| formula | symmetry | system | method | remark | result |
|---|---|---|---|---|---|
| BiLaRa2O6 | C2/m | - | PBEsol | - | computed VBM–CBM gap 2.13 eV |
| Ru3MoY2 | R-3m | - | r²SCAN | - | main component Vzz of the EFG tensor at Y 3.78 ×10²¹ V/m²; quadrupole asymmetry parameter for yttrium 0.00; main component Vzz of the EFG tensor at Mo -2.21 ×10²¹ V/m²; quadrupole asymmetry parameter for molybdenum 0.00; size of the Mo NMR quadrupolar coupling CQ 1.18 MHz; maximum molybdenum nuclear quadrupole resonance (NQR) frequency 0.353 MHz |
| VRbSe2 | Fddd | - | r2SCAN+rVV10 | - | density-of-states mass of conduction electrons 8.0 mₑ; effective density of states in the conduction band at 300 K 5.7e+20 cm^-3; CB1–CB2 separation within the CBM spin channel 0.00 eV; effective mass of holes 3.9 mₑ; hole density-of-states effective mass 5.9 mₑ; effective valence band density of states (300 K) 3.6e+20 cm^-3 |
| Na2B29 | Imm2 | - | r²SCAN | - | density of states at the Fermi energy 0.099 per eV per atom |
| KMnSe2O8 | P-1 | - | r2SCAN and HSE06 | - | strongest IR peak position 749 cm^-1; intensity of the strongest IR band 2131 km/mol; total infrared intensity 6878 km/mol; max. polar LO freq. 975 cm^-1 |
| 2H-moly disulfide | P63/mmc | F(S)–V(Mo) pair | HSE06 | another spin is within 0.1 eV | total spin moment for q = -1 0 μ_B |
| Ta3Nb3Sn2 | R32 | (0001) surface | r²SCAN | - | electron work function 3.99 eV |
| Ag3RbTe2 | C2/m | - | r2SCAN+rVV10 | elastically unstable | elastic constant C11 60.6 GPa; elastic constant C12 14.4 GPa; elastic constant C13 23.1 GPa; elastic constant C22 61.6 GPa; elastic constant C23 21.8 GPa; elastic constant C33 40.4 GPa |